DFT results

| Compound | Space group | Case | Method | Remark | Static dielectric constant | observed |
|---|---|---|---|---|---|---|
| SnVO4 | Cmmm | - | r2SCAN+U and HSE06 | - | 41 | - |
| BaTb2PdO5 | P4/mbm | - | r²SCAN | - | 23 | - |
| KSeO2F (potassium fluoroselenite) | P21/m | - | r²SCAN | - | 6 | - |
| BiGeTe3 | P-31m | - | r2SCAN and r2SCAN+rVV10 | - | 28 | - |
| BaCa2S3 | P-3m1 | - | r2SCAN and r2SCAN+rVV10 | - | 12 | - |
| Al4S4TeSe | Imm2 | - | GGA-PBEsol | - | 8 | - |
| orthorhombic distrontium silicide | Pnma | - | r²SCAN | - | 25 | - |
| CaNiGe2O6 | C2/c | - | r2SCAN+U and HSE06 | - | 9 | - |
| SrZnCl4 | I41/a | - | r2SCAN and r2SCAN+rVV10 | - | 8 | - |
| ErCl3 (erbium trichloride) | C2/m | - | r2SCAN and r2SCAN+rVV10 | - | 5 | - |
| Sc4Ga3N7 | R3m | - | r²SCAN | - | 81 | - |
| Li2CuSb | F-43m | - | r²SCAN | - | 22 | - |
| ZnN6 | C2 | +1% uniaxial strain along [100] | GGA-PBEsol | - | 5 | - |
| BaSrAg2S2F2 | P4mm | - | r²SCAN | - | 18 | - |
| RbHgScF6 | P312 | uniaxial [11-20] strain of -1.2% | GGA-PBEsol | - | 8 | - |
| MgTiSiO5 | Cc | - | r²SCAN | - | 40 | - |
| Th2N2S | P-3m1 | - | r²SCAN | - | 22 | - |
| CsInH4 | F-43m | - | r²SCAN | - | 6 | - |
| RbPd2F5 | Imma | - | r2SCAN and HSE06 | - | 6 | - |
| ZnCdSSe | Pmc21 | - | r²SCAN | - | 9 | - |
| orthorhombic lanthanum gallium oxide | Pnma | [100], [010] shear strain component = +2.4% | r²SCAN | - | 28 | unstrained LaGaO3 (orthorhombic perovskite, Pnma): static permittivity 26 |
| AlAs (aluminium arsenide) | - | - | GGA-PBE | - | 12 | static permittivity 10.1 (zincblende, 300 K) |
| bixbyite In2O3 | Ia-3 | +3% biaxial strain in the (111) plane | r²SCAN | - | 12 | - |
| Ag2BeSiTe4 | I-4 | - | r2SCAN and r2SCAN+rVV10 | - | 11 | - |
| BiFeF6 | R-3 | - | r2SCAN+U and HSE06 | - | 12 | - |
| Na6Cu3Ti2GeO12 | C2/m | - | r2SCAN+U, with HSE06's ε∞ | - | 19 | - |
| Cs2PdO2 | Immm | - | GGA-PBEsol | doubtful | 13 | - |
| Ag2MgTiSe4 | I-4 | - | r2SCAN and r2SCAN+rVV10 | - | 11 | - |
| Cd5ZnS4Se2 | Pmm2 | - | GGA-PBEsol | doubtful | 10 | - |
| CuAlBr4 (cuprous aluminum tetrabromide) | P-42c | - | r2SCAN and r2SCAN+rVV10 | - | 5 | - |
| KNiAl2(PO4)3·2H2O | C2/c | - | r2SCAN+U and HSE06 | - | 7 | - |
| pyrochlore indium pyrosilicate | - | - | r²SCAN | - | 18 | - |